compound & theory & remark & result \\
\hline
Sb3Be on amorphous ZrO2 & DFT-r2SCAN & a learned potential made the glass & work function of the parted electrode 4.175 eV; unrelaxed work of separation 1.537 J/m² \\
Ir3Mg on amorphous ZrO2 & DFT-r2SCAN & a learned potential made the glass & work function of the parted electrode 3.63 eV; unrelaxed work of separation 2.70 J/m² \\
interface between Zr3Mo and a-ZrO2 & DFT-r2SCAN & a learned potential made the glass & work function of the parted electrode 3.502 eV; unrelaxed work of separation 3.956 J/m² \\
interface between LaNi and a-HfO2 & DFT-r2SCAN & a learned potential made the glass & work function of the parted electrode 2.67 eV; unrelaxed work of separation 2.67 J/m² \\
interface between HfRu and a-Al2O3 & DFT-r2SCAN & a learned potential made the glass & work function of the parted electrode 3.513 eV; unrelaxed work of separation 2.840 J/m² \\
interface between crystalline HfC and a-HfSiO4 & DFT-r2SCAN & a learned potential made the glass & work function of the parted electrode 3.995 eV; unrelaxed work of separation 1.177 J/m² \\
interface between Ir3Ta and a-HfSiO4 & DFT-r2SCAN & a learned potential made the glass & work function of the parted electrode 4.598 eV; unrelaxed work of separation 1.699 J/m² \\
interface between largely disordered CaPd and a-Al2O3 & DFT-r2SCAN & a learned potential made the glass & work function of the parted electrode 2.771 eV; unrelaxed work of separation 3.101 J/m² \\
interface between CoIr and a-Al2O3 & DFT-r2SCAN & a learned potential made the glass & work function of the parted electrode 4.92 eV; unrelaxed work of separation 1.55 J/m² \\
interface between AlRu and a-HfO2 & DFT-r2SCAN & a learned potential made the glass & work function of the parted electrode 4.184 eV; unrelaxed work of separation 2.473 J/m² \\
interface between largely disordered BeIr and a-ZrO2, with 4.5 interfacial O atoms per nm² & DFT-r2SCAN & a learned potential made the glass & work function of the parted electrode 5.059 eV \\
interface between largely disordered Ru3Ca and a-ZrO2, with 2 interfacial O atoms per nm² & DFT-r2SCAN & a learned potential made the glass & work function of the parted electrode 3.340 eV; unrelaxed work of separation 3.741 J/m² \\
interface between GaIn and a-Al2O3 & DFT-r2SCAN & a learned potential made the glass & work function of the parted electrode 4.02 eV; unrelaxed work of separation 0.545 J/m² \\
crystalline LuZr on amorphous ZrO2 with 2 O/nm² between them & DFT-r2SCAN & a learned potential made the glass & work function of the parted electrode 3.436 eV; unrelaxed work of separation 4.671 J/m² \\
interface between largely disordered PtY and a-HfO2, with 7 interfacial O atoms per nm² & DFT-r2SCAN & a learned potential made the glass & work function of the parted electrode 3.699 eV \\
interface between crystalline Mo3WC4 and a-HfSiO4, with 4.5 interfacial O atoms per nm² & DFT-r2SCAN & a learned potential made the glass & work function of the parted electrode 5.413 eV \\